Compound, Space group, Case, Theory, Remark, Theoretical band gap (+) or band overlap (−) with spin–orbit coupling [eV]
cubic Ca2Sn, Fm-3m, "temperature: 300, doping: 20", r2SCAN's bands with HSE06's correction to the gap (with spin-orbit coupling), -, 0.95
TbZnSbTe, P3m1, "temperature: 300, doping: 20", r2SCAN's bands with HSE06's correction to the gap (with spin-orbit coupling), 4f levels left out, 0.52
Ba2MgCl6, Fm-3m, "temperature: 600, doping: 21", r2SCAN's bands with HSE06's correction to the gap (with spin-orbit coupling), -, 5.50